Calculated properties

- Pd₆CuGa (P4/mmm, #123): DFT-r2SCAN ε′(633 nm) -12, imaginary part of the relative permittivity at 633 nm 20
- HfZr₂Rh₅ (Pbam, #55): DFT-r2SCAN ε′(633 nm) 3.2, imaginary part of the relative permittivity at 633 nm 26
- SrLaPd₂Sb₂ (P3̄m1, #164): r2SCAN+rVV10 ε′(633 nm) 3.7, imaginary part of the relative permittivity at 633 nm 11
- Sr₂Sn₃Ge (Imm2, #44): DFT-r2SCAN ε′(633 nm) 3.1, imaginary part of the relative permittivity at 633 nm 14
- MgNiIr₄Ga₂ (P4/mmm, #123): DFT-r2SCAN ε′(633 nm) 3.9, imaginary part of the relative permittivity at 633 nm 23
- Zr₄NiGa₃ (Pmm2, #25): DFT-r2SCAN ε′(633 nm) 0.30, imaginary part of the relative permittivity at 633 nm 14
- CeRh₃ (Pm3̄m, #221): DFT-r2SCAN ε′(633 nm) -16, imaginary part of the relative permittivity at 633 nm 21
- K₃Pd₃As₂ (R3̄m, #166): r2SCAN+rVV10 ε′(633 nm) 0.53, imaginary part of the relative permittivity at 633 nm 4.1
- Ti3Ni12Sn (P4/mmm): DFT-r2SCAN ε′(633 nm) -7.2, imaginary part of the relative permittivity at 633 nm 39
- platinum monosilicide (Cmcm, #63): DFT-r2SCAN ε′(633 nm) 1.1, imaginary part of the relative permittivity at 633 nm 17
- Zr₆CoSe₂ (P6̄2m, #189): DFT-r2SCAN ε′(633 nm) -1.6, imaginary part of the relative permittivity at 633 nm 25
- ZnNiTe (R3m, #160): r2SCAN+rVV10 ε′(633 nm) 0.22, imaginary part of the relative permittivity at 633 nm 14